With DFT (r2SCAN), we obtain for Heusler Ni2MnSn (Fm-3m) a unit-cell volume of 218.2 Å³, a number of atoms in the cell of 16 and a volume per atom of 13.64 Å³.
With SevenNet-l3i5 (machine-learned potential), we obtain for NaYSSe (#160) a unit cell volume (hexagonal axes) of 295.6 Å³ and a number of formula units Z of 3.
With DFT-LDA, we obtain for ScGe2SbTe5 (P3m1) a unit cell volume (Z = 1) of 249.2 Å³.
With DFT (r2SCAN), we obtain for La2Ni4CuSn3 (#115) a volume of the conventional unit cell of 194.1 Å³ and a number of formula units Z of 1.
Calculations on Pt3Cu4 (R-3) with DFT (r2SCAN) yield a unit cell volume (hexagonal axes) of 550.6 Å³ and a number of formula units Z of 6.
With MACE-MPA-0 (machine-learned potential), we obtain for Ge3Si (#186) a cell volume of 180.6 Å³, a number of formula units Z of 2 and a volume per atom of 22.58 Å³.
Calculations on calcium silicon nitride (#19) with HSEsol yield a conventional cell volume (16 atoms) of 193.3 Å³.
With PET-OMat-S (machine-learned potential), we obtain for Al5PAsSb3 (R3m) a unit cell volume (hexagonal axes) of 805.9 Å³, a number of formula units Z of 3 and a volume per atom of 26.86 Å³.
Calculations on Zr2PtPdGa2 (#187) with DFT (PBEsol) yield a volume of the unit cell of 100.1 Å³ and a number of formula units Z of 1.
With MACE-MPA-0+D3(BJ) (machine-learned potential), we obtain for Mg3Be3NiO8 (#12) a unit cell volume of 250.6 Å³ and a number of atoms in the cell of 30.
Calculations on WMoO6 (P4/mmm) with DFT (PBEsol) yield a volume of the unit cell (8 atoms) of 109.7 Å³.
With r2SCAN+rVV10, we obtain for CsBrCl3 (#139) a volume of the conventional unit cell (Z = 4) of 658.4 Å³.
Calculations on K2NaTiOF5 (#107) with DFT (r2SCAN) yield a conventional cell volume of 286.4 Å³ and a number of atoms in the cell of 20.
With DFT (r2SCAN), we obtain for CaThN2 (R-3m) a unit cell volume (hexagonal axes, 12 atoms) of 202.0 Å³.
With DFT (PBEsol), we obtain for Co2NiSi6 (#65) a unit cell volume of 457.2 Å³, a number of atoms in the cell of 36 and a volume per atom of 12.70 Å³.
With hybrid DFT (HSE06), we obtain for NiSnO3 (R3c) a cell volume (hexagonal axes) of 328.5 Å³ and a number of atoms in the cell of 30.
Calculations on Li3GdBr6 (#5) with r2SCAN+rVV10 yield a conventional cell volume of 517.4 Å³, a number of atoms in the cell of 20 and a volume per atom of 25.87 Å³.
With RPBE, we obtain for Heusler Co2MnSi (#225) a cell volume V (Z = 4) of 182.4 Å³ and a volume per atom of 11.40 Å³.
With PET-MAD-S 1.6 (machine-learned potential), we obtain for HfNbCN (#187) a unit-cell volume (8 atoms) of 91.82 Å³.
Calculations on InBPSb (#11) with DFT (r2SCAN) (remark: doubtful: it relaxed to a cell whose proportions differ from the given one's by over 8%) yield a unit cell volume of 179.2 Å³ and a number of atoms in the cell of 8.
Calculations on Ca2MgHgSb4 (#119) with MACE-MPA-0 (machine-learned potential) yield a volume of the unit cell of 444.5 Å³, a number of formula units Z of 2 and a volume per atom of 27.78 Å³.
With r2SCAN+rVV10, we obtain for InCl4 (#12) a unit cell volume (20 atoms) of 617.8 Å³.
Calculations on ZrPdCuIn (#216) with DFT (r2SCAN) yield a unit-cell volume of 274.3 Å³, a number of atoms in the cell of 16 and a volume per atom of 17.14 Å³.
With SevenNet-l3i5 (machine-learned potential), we obtain for YAlGa (Cmcm) a cell volume (Z = 4) of 251.1 Å³.
With r2SCAN+D3(BJ), we obtain for Sn2SSe3 (Cm) a unit cell volume of 306.0 Å³ and a number of formula units Z of 2.
With DFT (PBEsol), we obtain for InSc2AlSb4 (R3m) a volume of the unit cell (hexagonal axes) of 796.7 Å³ and a number of atoms in the cell of 24.
Calculations on SnPbSSe (#10) with MACE-MPA-0 (machine-learned potential) yield a volume of the conventional unit cell of 221.6 Å³ and a number of atoms in the cell of 8.
With rMS-RPBEl, we obtain for RbKAu4P2 (#82) (remark: doubtful: it relaxed to a cell whose proportions differ from the given one's by over 8%) a volume of the unit cell of 529.5 Å³ and a number of formula units Z of 2.
With DFT (r2SCAN), we obtain for CaAg6Mg2Ge4O12 (#12) a unit-cell volume of 631.0 Å³ and a number of formula units Z of 2.
With PET-OMAD-S (machine-learned potential), we obtain for LaCu4Ag2 (I4/mmm) a unit cell volume of 226.6 Å³ and a number of formula units Z of 2.
With r2SCAN+rVV10, we obtain for Sr2AlNbO6 (Fm-3m) a cell volume of 468.6 Å³ and a number of formula units Z of 4.
Calculations on MnFe2Ir4Ni5 (Pmmm) with DFT (PBEsol) yield a unit cell volume (Z = 1) of 143.7 Å³.